First-principles data

YMg2ZrAu4 (P4/mmm) | r²SCAN | temperature coefficient of resistivity at room temperature: 0.34 % per K | ρ(77 K): 5.7 micro-ohm cm | resistivity of a 8 nm nanowire along the most favorable of the three axes at room temperature: 29 micro-ohm cm | current-weighted electron mean free path at room temperature: 4.8 nm | Drude scattering time τ at room temperature: 6.2 fs | Wiedemann–Franz estimate of κ_e at room temperature: 29 W/m·K